K2Pb2O3 (I2_13, No. 199) by r2SCAN (remark: signs depend on the cell's orientation) → clamped-ion electro-optic coefficient r41 0.17 pm/V
MgGa2SnN4 (I-42m) by r2SCAN (remark: signs depend on the cell's orientation) → clamped-ion electro-optic coefficient r63 -0.66 pm/V, clamped-ion electro-optic coefficient r41 -0.64 pm/V
Sr2MgBiSb (Cmc2_1, No. 36) by r2SCAN and r2SCAN+rVV10 (remark: signs depend on the cell's orientation) → clamped-ion electro-optic coefficient r23 1.09 pm/V, clamped-ion electro-optic coefficient r42 1.10 pm/V, clamped-ion electro-optic coefficient r33 1.26 pm/V, clamped-ion electro-optic coefficient r13 -0.36 pm/V, clamped-ion electro-optic coefficient r51 -0.37 pm/V
MgSe (R3m, No. 160) by r2SCAN and r2SCAN+rVV10 (remark: signs depend on the cell's orientation) → clamped-ion electro-optic coefficient r33 -0.50 pm/V, clamped-ion electro-optic coefficient r13 0.39 pm/V, clamped-ion electro-optic coefficient r22 -0.22 pm/V, clamped-ion electro-optic coefficient r51 0.38 pm/V
stannite CuZn2GaSe4 (I-42m) by r2SCAN (remark: signs depend on the cell's orientation) → clamped-ion electro-optic coefficient r63 -2.14 pm/V, clamped-ion electro-optic coefficient r41 -2.18 pm/V
aluminate sodalite Ca4Al6O12Te by r2SCAN (remark: signs depend on the cell's orientation) → clamped-ion electro-optic coefficient r41 0.38 pm/V
CdSiN2 (Pna21) by r2SCAN (remark: signs depend on the cell's orientation) → clamped-ion electro-optic coefficient r13 -0.06 pm/V, clamped-ion electro-optic coefficient r42 0.63 pm/V, clamped-ion electro-optic coefficient r33 -0.81 pm/V, clamped-ion electro-optic coefficient r51 -0.05 pm/V, clamped-ion electro-optic coefficient r23 0.62 pm/V